{"compound": "Y3Cu3Sb4 (yttrium copper antimonide)", "space_group": "I-43d", "system": "Cu_i center", "method": "r2SCAN with HSE06 band edges", "charge-state transition level (+1/0) referenced to the VBM [eV]": 0.62, "charge-state transition level (+1/0) under the CBM [eV]": 0.01}
{"compound": "Sr6In2ON", "space_group": "Fm-3m", "method": "r2SCAN+rVV10", "rate of change of the band gap with pressure [meV/GPa]": -31.1, "calculated band gap volume deformation potential [eV]": 1.34, "calculated dE_g^dir/d ln V [eV]": 0.46, "fractional change in magnetic moment per fractional change in volume": 0.10, "bulk modulus B [GPa]": 43.1}
{"compound": "NbRhZn", "space_group": "Imm2", "method": "DFT-r2SCAN", "EFG Vzz (Zn) [×10²¹ V/m²]": 2.63, "(Vxx − Vyy)/Vzz at the Zn site": 0.75, "magnitude of the Zn quadrupole coupling constant [MHz]": 7.75, "highest NQR transition frequency for Zn [MHz]": 2.14}
{"compound": "PtTeS/TeO2 bilayer", "method": "r2SCAN+rVV10", "interlayer binding energy [meV Å⁻²]": 15.37, "vertical distance between the layers [Å]": 3.013, "interlayer dipole step [eV]": 0.216}
{"compound": "Sc6FeCo5", "space_group": "Immm", "method": "DFT-r2SCAN", "Sc–Co nearest-neighbor distance [Å]": 2.71, "Sc–Fe nearest-neighbor distance [Å]": 2.75}
{"compound": "intermetallic Sr4Cd3Ga", "space_group": "Pmm2", "method": "DFT-r2SCAN", "formation energy from the elements [eV atom⁻¹]": -0.35}
{"compound": "Rh3Bi2S2 (rhodium bismuth sulfide)", "space_group": "C2/m", "method": "DFT-r2SCAN", "G-modulus [GPa]": 28.3, "Young modulus [GPa]": 74.8, "ν": 0.32, "mass per unit volume [g/cm^3]": 9.34, "bulk modulus B [GPa]": 68.9, "AU": 0.47}
{"compound": "Al2Se3 (aluminum selenide)", "space_group": "Cc", "system": "O_Se center, Wyckoff 4a (0.14, 0.42, 0.36), at the chemical potential limit that most favors the defect", "method": "r2SCAN+rVV10 with HSE06 band edges", "remark": "further charges may be stable", "defect formation energy at the valence band maximum (q = +1) [eV]": 0.72, "defect formation energy at the valence band maximum (q = 0) [eV]": 0.84, "defect formation energy at the valence band maximum (q = -2) [eV]": 6.67}
{"compound": "C6Br4O6Ru2", "space_group": "C2/m", "system": "sheared by +3.6% between the [100] and [010] axes", "method": "PET-OMat-S+D3(BJ) (machine-learned potential)", "strain energy Es [meV/atom]": 0.286, "shear stress [GPa]": 0.123}
{"compound": "ordered In0.25Ga0.75N", "space_group": "Cm", "system": "self-trapped hole (STH)", "method": "DFT-r2SCAN", "remark": "no self-trapped carrier was found", "EST [eV]": 0.00}
{"compound": "ScIn3 on top of GaN(000-1)", "method": "DFT-r2SCAN", "interfacial energy per unit area (γ_int) [J m-2]": 0.33}
{"compound": "AuVO4 (gold vanadium oxide)", "space_group": "Cc", "method": "r2SCAN+rVV10", "Pugh ratio (K/G)": 2.37, "longitudinal speed of sound [km s⁻¹]": 2.93, "shear wave velocity [km s⁻¹]": 1.52, "mean sound velocity vm [km s⁻¹]": 1.70, "Debye temperature (ΘD) [K]": 206, "amorphous limit of the lattice thermal conductivity [W/m-K]": 0.55}
{"compound": "alpha-BaZn2As2", "space_group": "Pnma", "system": "small electron polaron", "method": "DFT-r2SCAN", "remark": "no self-trapped carrier was found", "EST [eV]": 0.00}
{"compound": "intermetallic MgTiCoIr", "space_group": "F-43m", "method": "DFT-r2SCAN", "plasma frequency [eV]": 2.87, "rms Fermi velocity ⟨v_F²⟩^(1/2) [×10⁵ m/s]": 3.69, "figure of merit ρ0λ [×10⁻¹⁶ Ω m²]": 23.6}
{"compound": "CsNa2Cl3 (cesium sodium chloride)", "space_group": "Immm", "method": "r2SCAN+rVV10", "cell volume per atom [Å^3/atom]": 28.7}
{"compound": "β-SbO2", "system": "hole carriers", "method": "r2SCAN with spin–orbit coupling", "Seebeck coefficient at 600 K and a carrier concentration of 1e+18 cm⁻³ [μV K⁻¹]": 731, "Seebeck coefficient at 600 K and a carrier concentration of 1e+19 cm⁻³ [μV K⁻¹]": 533, "Seebeck coefficient at 600 K and a carrier concentration of 1e+20 cm⁻³ [μV K⁻¹]": 336, "Seebeck coefficient at 600 K and a carrier concentration of 1e+21 cm⁻³ [μV K⁻¹]": 155}
{"compound": "intermetallic Ag5Zn2Ga5", "space_group": "C2/m", "method": "DFT-r2SCAN", "EFG Vzz (Zn) [×10²¹ V/m²]": -3.80, "(Vxx − Vyy)/Vzz at the Zn site": 0.47, "magnitude of the Zn quadrupole coupling constant [MHz]": 11.2, "highest NQR transition frequency for Zn [MHz]": 3.24}
{"compound": "intermetallic PtNiRu2", "space_group": "P4/mmm", "method": "DFT-r2SCAN", "cell volume per atom [Å^3/atom]": 13.3}
{"compound": "C8H24MnN2Se10Sn4", "space_group": "I-4", "system": "119Sn Mössbauer spectroscopy", "method": "r2SCAN+rVV10", "Sn isomer shift relative to CaSnO3 or SnO2 [mm/s]": 1.55, "ΔEQ(Sn) [mm/s]": 0.61, "EFG Vzz (Sn) [×10²¹ V/m²]": -7.23, "(Vxx − Vyy)/Vzz at the Sn site": 0.31}
{"compound": "LiBaBiTe (lithium barium bismuth telluride)", "space_group": "P4/nmm", "method": "r2SCAN+rVV10", "cell volume per atom [Å^3/atom]": 31.8}
{"compound": "chalcopyrite ZnSiAs2", "method": "AMSET without the carriers' screening of phonons (r2SCAN's bands fitted to HSE06's, with spin-orbit coupling)", "hole mobility at 900 K (AMSET) [cm2/V·s]": 71, "AMSET-predicted Seebeck coefficient α at nh = 10¹⁹ cm⁻³ and T = 900 K [μV K⁻¹]": 439, "second-best-axis μp at 900 K computed with AMSET [cm2/V·s]": 68, "inverse hole lifetime due to polar phonons in the impurity-free crystal at 900 K [per ps]": 43.3, "polar optical phonon (POP) fraction of intrinsic hole scattering at 900 K [%]": 84, "electrical conductivity σ computed with AMSET for 10¹⁹ cm⁻³ hole doping at 900 K [S/cm]": 82}
{"compound": "(100) Sr2CuMnO3S surface", "space_group": "P4/nmm", "system": "outermost layer Sr2CuMnO3S, subsurface Sr2CuMnO3S", "method": "DFT-r2SCAN", "surface formation energy [J m-2]": 0.91}
{"compound": "SrCaHf3O8 (strontium calcium hafnium oxide)", "space_group": "Cm", "method": "DFT-PBEsol", "calculated E_gap [eV]": 4.15}
{"compound": "(101) layered perovskite Sr2TiO4 surface", "system": "outermost layer half a plane of O, subsurface Sr, from the bulk band edges", "method": "DFT-HSE06", "surface electron affinity (EA) [eV]": 1.71}